When HfNbTi2C4 (Cmmm) is calculated with PET-MAD-S 1.6 (machine-learned potential), the minimum optical phonon frequency ω_min at the Γ point (imaginary modes negative) is 140.6 cm⁻¹.
We ran PBEsol on LaScNiCu (Amm2) and found that its minimum optical phonon frequency ω_min at the Γ point (imaginary modes negative) is 100.3 cm⁻¹, its dimensionless electron–phonon coupling λ_el-ph is 0.524 and its electronic MFP λ_e (T = 300 K) is 2.997 nm.
When BeAg2TiSe4 (I-4) is calculated with PET-OMat-S (machine-learned potential), the minimum optical phonon frequency ω_min at the Γ point (imaginary modes negative) is 33.62 cm⁻¹.
We ran r2SCAN on PbLaKSeTe2 (Cmcm) (lattice parameters set to PbLaAgSeTe2 values) and found that its minimum optical phonon frequency ω_min at the Γ point (imaginary modes negative) is -35.89 cm⁻¹, its mean clamped-ion dielectric constant is 10.20 and its mean long-wavelength refractive index is 3.194.
We ran PET-OMat-S (machine-learned potential) on ordered Mg0.5Cd0.5GeAs2 (I-4) (+1% [100] uniaxial strain) and found that its minimum optical phonon frequency ω_min at the Γ point (imaginary modes negative) is 50.73 cm⁻¹.
When SrSnS3 (R-3c) (lattice parameters set to BaSnS3 values) is calculated with HSE06, the minimum optical phonon frequency ω_min at the Γ point (imaginary modes negative) is -85.09 cm⁻¹.
When CuGa3As2Se2 (P-4m2) (pressurized to 1.5 GPa) is calculated with LDA, the minimum optical phonon frequency ω_min at the Γ point (imaginary modes negative) is 53.20 cm⁻¹.
When chalcopyrite ZnGeSb2 is calculated with PBEsol, the minimum optical phonon frequency ω_min at the Γ point (imaginary modes negative) is 47.61 cm⁻¹.
We ran r2SCAN on MgIn2Se4 (I-42m) (+0.8% biaxial strain in the (110) plane) and found that its minimum optical phonon frequency ω_min at the Γ point (imaginary modes negative) is 65.00 cm⁻¹.
We ran PET-MAD-S 1.6 (machine-learned potential) on CaYC4 (Cmmm) and found that its minimum optical phonon frequency ω_min at the Γ point (imaginary modes negative) is 98.48 cm⁻¹.
We ran PBEsol on TaRhAu2 (P4/mmm) and found that its minimum optical phonon frequency ω_min at the Γ point (imaginary modes negative) is 40.08 cm⁻¹.
When PSeBr (R3m) is calculated with r2SCAN+D3(BJ), the minimum optical phonon frequency ω_min at the Γ point (imaginary modes negative) is 87.97 cm⁻¹.
We ran vdW-DF2 on ZrRhCoAl (F-43m) (remark: not the ground state) and found that its minimum optical phonon frequency ω_min at the Γ point (imaginary modes negative) is 161.6 cm⁻¹.
When Ca2HgO3 (R-3m) is calculated with MACE-MPA-0 (machine-learned potential), the minimum optical phonon frequency ω_min at the Γ point (imaginary modes negative) is 96.35 cm⁻¹.
When CsRbCd2As2 (P4mm) is calculated with PBEsol, the minimum optical phonon frequency ω_min at the Γ point (imaginary modes negative) is 53.24 cm⁻¹, the Tr(κ_L)/3 at 300 K is 1.673 W/(m K), the lattice thermal conductivity perpendicular to the c axis at 300 K is 2.216 W/(m K) and the directionally averaged lattice thermal conductivity at 300 K without isotope scattering is 1.677 W/(m K).
When BaFeSeO6 (P312) is calculated with r2SCAN (remark: doubtful), the minimum optical phonon frequency ω_min at the Γ point (imaginary modes negative) is 94.95 cm⁻¹.